{"formula": "PtRh5Ti6", "sg": "Immm, No. 71", "xc": "r2SCAN", "nearest neighbours (Ti–Rh) [Å]": 2.67, "nearest neighbours (Ti–Pt) [Å]": 2.73}
{"formula": "TiIrPd", "sg": "Cmcm", "xc": "r2SCAN", "nearest neighbours (Ti–Pd) [Å]": 2.64, "nearest neighbours (Ti–Ir) [Å]": 2.69}
{"formula": "CuCo4Nb", "sg": "F-43m, No. 216", "xc": "r2SCAN", "nearest neighbours (Co–Co) [Å]": 2.34, "nearest neighbours (Co–Cu) [Å]": 2.75, "nearest neighbours (Nb–Co) [Å]": 2.75}
{"formula": "Ti2K5F12", "sg": "P1, No. 1", "xc": "r2SCAN+U", "nearest neighbours (Ti–F) [Å]": 1.86, "nearest neighbours (K–F) [Å]": 2.56}
{"formula": "U2NaK3Se6", "sg": "C2/m, No. 12", "xc": "r2SCAN+rVV10", "nearest neighbours (U–Se) [Å]": 2.85, "nearest neighbours (Na–Se) [Å]": 3.03, "nearest neighbours (K–Se) [Å]": 3.19}
{"formula": "Ga4CuPt3Ca2", "sg": "P-4m2, No. 115", "xc": "r2SCAN", "nearest neighbours (Cu–Ga) [Å]": 2.48, "nearest neighbours (Pt–Ga) [Å]": 2.48, "nearest neighbours (Ca–Pt) [Å]": 3.22}
{"formula": "TiHg", "sg": "P4/mmm", "xc": "r2SCAN", "nearest neighbours (Ti–Hg) [Å]": 2.96}
{"formula": "AlNbZrC", "sg": "P6_3mc, No. 186", "xc": "r2SCAN", "nearest neighbours (Nb–C) [Å]": 2.20, "nearest neighbours (Zr–C) [Å]": 2.28, "nearest neighbours (Nb–Al) [Å]": 2.89}